Calculated properties

Task: estimate the r2SCAN+rVV10 result for VS$_{2}$ (vanadium sulfide) (P-6m2, #187).
Answer: exfoliation energy 14.3 meV/Å^2, E$_{exf}$ per atom 41 meV/atom, exfoliation energy relative to a lower-energy bulk stacking 21.7 meV/Å^2 and monolayer ionization potential 6.30 eV

Task: estimate the r2SCAN+SOC result for holes in Cu2CdGeTe3S (Cm) (remark: The undoped crystal's own electrons and holes change the coefficient by 10 μV/K or more up to 10¹⁸ per cm³ at 300 K, up to 10¹⁹ at 600 K and up to 10²⁰ at 900 K, and the second set's often at heavier doping and lower temperature too. Those values, of which some even have their sign reversed, hang on the gap, and on giving electrons and holes the same relaxation time. r2SCAN usually makes a gap too narrow. HSE06 gives these bands a gap of 0.66 eV).
Answer: S (300 K, doping 1e+18 cm⁻³) 295 uV/K, S (300 K, doping 1e+19 cm⁻³) 206 uV/K, S (300 K, doping 1e+20 cm⁻³) 93 uV/K and S (300 K, doping 1e+21 cm⁻³) 46 uV/K

Task: estimate the r2SCAN+rVV10 result for WMoSe$_{4}$ (tungsten molybdenum selenide) (P-3m1, #164) (T = 300 K).
Answer: median v$_{g}$ (heat carriers, lowest-κ direction) 1.5 km s⁻¹ and median phonon lifetime (heat-carrying modes, minimum-κ direction) 160 ps

Q: What does r2SCAN give for Ba$_{3}$MgSb$_{2}$O$_{9}$ (P-3m1, #164)?
A: The shear modulus is 89.8 GPa, the E-modulus is 220 GPa, the Poisson's ratio σ is 0.23, the density is 6.68 g/cm^3, the K is 135 GPa and the elastic anisotropy (universal index) is 0.22.

Q: What does r2SCAN give for Li2Ag2MgCl6 (C2/m)?
A: The V$_{zz}$(Mg) is -0.44 ×10²¹ V/m², the quadrupole asymmetry parameter for magnesium is 0.40, the absolute value of the nuclear quadrupole coupling constant of magnesium is 2.11 MHz and the highest nuclear quadrupole resonance frequency of magnesium is 0.614 MHz.

Task: estimate the r2SCAN+rVV10 result for Sr2NiIrGe2 (Ibam).
Answer: density of states at the Fermi energy including spin-orbit interaction 0.44 per eV per atom

Task: estimate the r2SCAN+rVV10 result for the (011) surface of NaTlBr$_{4}$ (sodium thallium bromide) (P2$_{1}$/c, #14).
Answer: γ$_{surf}$ 0.13 J/m²

Task: estimate the r2SCAN+U result for Mg$_{2}$NiIrO$_{6}$ (magnesium nickel iridium oxide) (P2$_{1}$/c, #14).
Answer: bulk-to-shear modulus ratio 2.09, v$_{l}$ 6.34 km s⁻¹, transverse wave speed c$_{T}$ 3.43 km s⁻¹, average sound velocity 3.82 km s⁻¹, Debye temperature 530 K and κ$_{min}$ 1.6 W m⁻¹ K⁻¹

Q: What does RPA@r2SCAN give for SrMg$_{2}$P$_{2}$ (strontium magnesium phosphide) (I4/mmm, #139)?
A: The formation energy from the elements is -1.02 eV per atom.

Task: estimate the r2SCAN+rVV10 and r2SCAN result for β-GaS (P63/mmc).
Answer: α$_{e}$ 0.645, binding energy of the electron polaron 28 meV, polaron mass for electrons 0.65 m0, Frohlich coupling strength for holes 0.753, E$_{b}$ (hole polaron) 33 meV and polaron-renormalized hole effective mass 0.64 m0

Task: estimate the r2SCAN+rVV10 with HSE06 band edges result for Fm-3m MgO(100) on Fm-3m MgSe(100).
Answer: E$_{v}$(MgO) - E$_{v}$(MgSe) -1.57 eV and E$_{c}$(MgO) - E$_{c}$(MgSe) 2.58 eV

Task: estimate the r2SCAN result for Sr$_{4}$RhNbO$_{8}$ (strontium rhodium niobium oxide) (Cmmm, #65).
Answer: energy above the convex hull 0.0 meV/atom, E$_{coh}$ 5.78 eV per atom and density 5.69 g/cm^3

Task: estimate the r2SCAN result for W$_{2}$B (tungsten boride) (I4/mcm, #140) (+1.5% strain applied along the [100] axis).
Answer: mean density of states in a window of roughly ±0.2 eV centred on E$_{F}$ 0.543 states/eV per atom, strain energy per atom 3.795 meV/atom and uniaxial tensile stress (negative in compression) 6.484 GPa

Task: estimate the MACE-MPA-0 (machine-learned potential) result for BaSrTe$_{2}$ (barium strontium telluride) (R-3m, #166) (-1.5% strain applied along the [11-20] axis).
Answer: lowest optical-branch frequency at the BZ center (negative for an imaginary mode) 76.75 1/cm

Q: What does r2SCAN give for La4AuGa12 (Im-3m)?
A: The Drude plasma frequency is 3.92 eV, the rms Fermi velocity ⟨v_F²⟩^(1/2) is 6.12 ×10⁵ m/s and the interconnect figure of merit ρλ is 21.3 ×10⁻¹⁶ Ω m².

Task: estimate the r2SCAN result for Sc$_{4}$GeCAs (I4mm, #107).
Answer: L* (CIELAB colour) 72, CIELAB a* (+ red, − green) -1, b* coordinate in CIELAB colour space 5 and colour coordinate C* (CIELAB) 5

Task: estimate the GAM result for MgHg$_{3}$O$_{4}$ (magnesium mercury oxide) (P-43m, #215).
Answer: calculated band gap 0.00 eV

Task: estimate the r2SCAN+rVV10 shifted to the HSE06 gap result for Fr$_{2}$SnBrCl$_{5}$ (I4mm, #107).
Answer: RI (long-wavelength limit) 1.78, high-frequency dielectric constant ε$_{∞}$ 3.17, index of refraction n for 589 nm light 1.81, zero-frequency electronic birefringence Δn(0) 0.020, birefringence at a wavelength of 589 nm 0.025 and Abbe value 32

Q: What does r2SCAN give for SrCeO3 (Pnma) (at 300 K)?
A: The phonon frequency below which 50% of the heat is carried for a grain size of 100 nm is 57 1/cm and the phonon frequency below which 90% of the heat is carried for a grain size of 100 nm is 252 1/cm.

Q: What does r2SCAN+rVV10 give for C$_{20}$H$_{36}$NiS$_{8}$ (P-1, #2)?
A: The bulk-to-shear modulus ratio is 2.00, the v$_{l}$ is 3.34 km s⁻¹, the transverse wave speed c$_{T}$ is 1.83 km s⁻¹, the average sound velocity is 2.04 km s⁻¹, the Debye temperature is 280 K and the κ$_{min}$ is 0.83 W m⁻¹ K⁻¹.

Q: What does r2SCAN give for Sc4CSb2 (I4/mmm)?
A: The shear modulus is 47.3 GPa, the E-modulus is 119 GPa, the Poisson's ratio σ is 0.26, the density is 4.93 g/cm^3, the K is 83.4 GPa and the elastic anisotropy (universal index) is 0.83.

Q: What does PET-MAD-S 1.6+D3(BJ) (machine-learned potential) give for NaLi$_{3}$O$_{2}$ (sodium lithium oxide) (P-4m2, #115)?
A: The V/N is 9.3 Å³/atom.

Task: estimate the r2SCAN+D3(BJ) result for TiPtSn2S8 (P2/m).
Answer: m$_{h}$* (harmonic average over directions) 0.883 m0

Q: What does a fit to the RPA's screening (on r2SCAN's bands) give for defect chalcopyrite CdGa$_{2}$Te$_{4}$?
A: The inverse screening length is 1.14 Å⁻¹.